First-principles data

PbPtF6 [R-3m] was studied in PBEsol, where its volume of the unit cell (hexagonal axes) equals 324.0 Å³, its number of formula units Z equals 3 and its volume per atom equals 13.50 Å³.
Within r2SCAN, orthorhombic Zr2Zn3In3 [Pmmm] is found to have a volume of the unit cell (Z = 1) of 152.2 Å³.
Within r²SCAN+D3(BJ), C4H10N4O2 [P21/c] is found to have a volume of the unit cell of 312.3 Å³ and a number of atoms in the cell of 40.
Within rev-vdW-DF2, cubic Li3CuO2 [Pn-3m] is found to have a volume of the unit cell of 109.8 Å³, a number of formula units Z of 2 and a volume per atom of 9.150 Å³.
cubic potassium hexabromopalladate(IV) was studied in r²SCAN+rVV10, where its volume of the unit cell equals 1056 Å³ and its number of formula units Z equals 4.
Within LDA, zinc-blende magnesium telluride is found to have a volume of the unit cell (8 atoms) of 258.6 Å³.
monoclinic PrVO3 [P2_1/c] was studied in r²SCAN+U, where its volume of the unit cell equals 240.8 Å³, its number of atoms in the cell equals 20 and its volume per atom equals 12.04 Å³.
trigonal CsGeO6I [P312] was studied in mBEEF, where its volume of the unit cell (Z = 1) equals 152.3 Å³.
rhombohedral ZnMn3Te4 [R3m] was studied in HSE06 (remark: not the ground state), where its volume of the unit cell (hexagonal axes) equals 767.8 Å³, its number of atoms in the cell equals 24 and its volume per atom equals 31.99 Å³.
triclinic Fe11V2O4(PO4)7 [P1] was studied in r²SCAN+U, where its volume of the unit cell (Z = 1) equals 612.0 Å³.
Within PBEsol+D3, orthorhombic In2GaP3 [Imm2] is found to have a volume of the unit cell (12 atoms) of 279.0 Å³ and a volume per atom of 23.25 Å³.
Within PBEsol, B7NAs6 [I-4m2] is found to have a volume of the unit cell of 348.0 Å³ and a number of atoms in the cell of 28.
Within PET-OMat-S (machine-learned potential), rhombohedral Sn2Si2CGe3 [R3m] is found to have a volume of the unit cell (hexagonal axes, 24 atoms) of 542.1 Å³ and a volume per atom of 22.59 Å³.
Within PET-OMAD-S (machine-learned potential), CaCu4Pt [P-6m2] is found to have a volume of the unit cell (Z = 1) of 90.71 Å³ and a volume per atom of 15.12 Å³.
Within r2SCAN, CsRbNa2Cd2O4 [Cm] is found to have a volume of the unit cell (20 atoms) of 379.9 Å³.
Hg2SSe [Cm] was studied in PBEsol, where its volume of the unit cell equals 218.0 Å³ and its number of formula units Z equals 2.
Within MACE-MPA-0 (machine-learned potential), orthorhombic Hf2TiSiO8 [Cmm2] is found to have a volume of the unit cell of 261.5 Å³ and a number of atoms in the cell of 24.
CaLa8Ru27Si17C [Amm2] was studied in r2SCAN, where its volume of the unit cell equals 1773 Å³, its number of atoms in the cell equals 108 and its volume per atom equals 16.42 Å³.
HfAl8C7 [R-3m] was studied in r2SCAN, where its volume of the unit cell (hexagonal axes, Z = 3) equals 555.8 Å³ and its volume per atom equals 11.58 Å³.
monoclinic NaAlSeS [C2] was studied in r2SCAN, where its volume of the unit cell equals 379.2 Å³, its number of atoms in the cell equals 16 and its volume per atom equals 23.70 Å³.
Within PBEsol, tetragonal CaZr2Pt2 [I4/mmm] is found to have a volume of the unit cell of 225.6 Å³ and a number of atoms in the cell of 10.
Within PET-OMAD-S (machine-learned potential), rhombohedral CSi7 [R3] is found to have a volume of the unit cell (hexagonal axes, Z = 3) of 371.3 Å³.
monoclinic Li2MnUCl8 [P2/m] was studied in r²SCAN+U+rVV10, where its volume of the unit cell equals 281.6 Å³, its number of atoms in the cell equals 12 and its volume per atom equals 23.47 Å³.
cubic ScNiP [F-43m] was studied in PBEsol+U, where its volume of the unit cell equals 172.7 Å³ and its number of formula units Z equals 4.
Within r2SCAN, cubic MgIrZn2 [Fm-3m] is found to have a volume of the unit cell of 230.6 Å³ and a number of formula units Z of 4.
Within r2SCAN, trigonal Cd3Hg5S4Se4 [P3m1] is found to have a volume of the unit cell of 440.1 Å³, a number of formula units Z of 1 and a volume per atom of 27.51 Å³.
cubic LiTiRuAs [F-43m] was studied in LDA, where its volume of the unit cell (Z = 4) equals 207.4 Å³ and its volume per atom equals 12.96 Å³.
rhombohedral SbScF6 [R-3] was studied in r2SCAN, where its volume of the unit cell (hexagonal axes) equals 405.9 Å³, its number of atoms in the cell equals 24 and its volume per atom equals 16.91 Å³.
Within PBE, cubic ordered NaI0.75Cl0.25 [Pm-3m] is found to have a volume of the unit cell of 257.0 Å³ and a number of atoms in the cell of 8.
Within WC, orthorhombic InSbPAs [Pmm2] is found to have a volume of the unit cell of 92.28 Å³ and a number of atoms in the cell of 4.
Within PBEsol, layered hexagonal aluminum nitride is found to have a volume of the unit cell (Z = 2) of 39.55 Å³.
C13H13BrN2O5 [P21] was studied in r²SCAN+rVV10, where its volume of the unit cell (68 atoms) equals 665.0 Å³ and its volume per atom equals 9.780 Å³.